Computed values

formula & space group & case & functional & remark & result \\
\hline
BaSbO₂Cl & Cmcm & chlorine-on-oxygen antisite & DD-RSH-CAM & further charges may be stable & E(1+/1-) - E_VBM 3.74 eV; E_CBM - E(1+/1-) 1.34 eV \\
ZnSnSbAs & Cc & Al on Zn's site & r2SCAN+rVV10 with HSE06 band edges & - & E(1+/0) - E_VBM 0.51 eV; donor ionization energy (1+/0) 0.00 eV \\
ScInS2 & R-3m & interstitial S & DFT-HSE06 & further charges may be stable & E(0/2-) - E_VBM 0.51 eV; E_CBM - E(0/2-) 0.33 eV \\
CuSi₂P₃ & Cc & arsenic replacing silicon, 4a site at (0.48, 0.08, 0.5) & r2SCAN with HSE06 band edges & - & E(1+/0) - E_VBM 0.81 eV; donor ionization energy (1+/0) 0.17 eV \\